Calculated properties

Q: What does r²SCAN+SOC give for NaRb₃Cs₄Cl₈ in #166?
A: The VB spin splitting is 0.00 meV, the valence-band spin-splitting strength αv is 0.00 eV Å, the spin splitting ΔCB is 0.00 meV and the spin-splitting parameter α of the conduction band is 0.00 eV Å.

Q: What does r²SCAN+SOC give for RbCrUO₉N in #14?
A: The VB spin splitting is 0.00 meV, the valence-band spin-splitting strength αv is 0.00 eV Å, the spin splitting ΔCB is 0.00 meV and the spin-splitting parameter α of the conduction band is 0.00 eV Å.

Task: estimate the r²SCAN+SOC result for SrP in #189.
Answer: VB spin splitting 0.00 meV and spin splitting ΔCB 0.00 meV

Task: estimate the r²SCAN+SOC result for SiSCl in #2.
Answer: VB spin splitting 0.00 meV, valence-band spin-splitting strength αv 0.00 eV Å, spin splitting ΔCB 0.00 meV and spin-splitting parameter α of the conduction band 0.00 eV Å

Q: What does r²SCAN+SOC give for Au₂FrAs in #63?
A: The VB spin splitting is 0.00 meV, the valence-band spin-splitting strength αv is 0.00 eV Å, the spin splitting ΔCB is 0.00 meV and the spin-splitting parameter α of the conduction band is 0.00 eV Å.

Q: What does r²SCAN+SOC give for BiLaNa₂O₄ in #10?
A: The VB spin splitting is 0.00 meV, the valence-band spin-splitting strength αv is 0.00 eV Å, the spin splitting ΔCB is 0.00 meV and the spin-splitting parameter α of the conduction band is 0.00 eV Å.

Task: estimate the r²SCAN+SOC result for Tl₃Cs₂F₅ in #12.
Answer: VB spin splitting 0.00 meV, valence-band spin-splitting strength αv 0.00 eV Å, spin splitting ΔCB 0.00 meV and spin-splitting parameter α of the conduction band 0.00 eV Å

Task: estimate the r²SCAN+SOC result for K3Sn5Cl3F10 in Cmcm.
Answer: VB spin splitting 0.00 meV, valence-band spin-splitting strength αv 0.00 eV Å, spin splitting ΔCB 0.00 meV and spin-splitting parameter α of the conduction band 0.00 eV Å

Task: estimate the r²SCAN+SOC result for C₅H₄AgN₂O₆Re in #14.
Answer: VB spin splitting 0.00 meV, valence-band spin-splitting strength αv 0.00 eV Å, spin splitting ΔCB 0.00 meV and spin-splitting parameter α of the conduction band 0.00 eV Å

Q: What does r²SCAN+SOC give for Mg₂K₂RbCl₇ in #139?
A: The VB spin splitting is 0.00 meV, the valence-band spin-splitting strength αv is 0.00 eV Å, the spin splitting ΔCB is 0.00 meV and the spin-splitting parameter α of the conduction band is 0.00 eV Å.

Q: What does r²SCAN+SOC give for orthorhombic USrO₄?
A: The VB spin splitting is 0.00 meV, the valence-band spin-splitting strength αv is 0.00 eV Å, the spin splitting ΔCB is 0.00 meV and the spin-splitting parameter α of the conduction band is 0.00 eV Å.

Task: estimate the r²SCAN+SOC result for delafossite CoCuO₂.
Answer: VB spin splitting 0.00 meV, valence-band spin-splitting strength αv 0.00 eV Å, spin splitting ΔCB 0.00 meV and spin-splitting parameter α of the conduction band 0.00 eV Å

Q: What does r²SCAN+SOC give for C9H24Al2N2 in P2/c?
A: The VB spin splitting is 0.00 meV, the valence-band spin-splitting strength αv is 0.00 eV Å, the spin splitting ΔCB is 0.00 meV and the spin-splitting parameter α of the conduction band is 0.00 eV Å.

Q: What does r²SCAN+SOC give for C10H7ClN4 in P-1?
A: The VB spin splitting is 0.00 meV, the valence-band spin-splitting strength αv is 0.00 eV Å, the spin splitting ΔCB is 0.00 meV and the spin-splitting parameter α of the conduction band is 0.00 eV Å.

Q: What does r²SCAN+SOC give for SnSO₄ in #2?
A: The VB spin splitting is 0.00 meV, the valence-band spin-splitting strength αv is 0.00 eV Å, the spin splitting ΔCB is 0.00 meV and the spin-splitting parameter α of the conduction band is 0.00 eV Å.

Q: What does r²SCAN+SOC give for K3ReO4 in I-42m?
A: The VB spin splitting is 0.00 meV, the spin splitting ΔCB is 48 meV and the spin-splitting parameter α of the conduction band is 0.29 eV Å.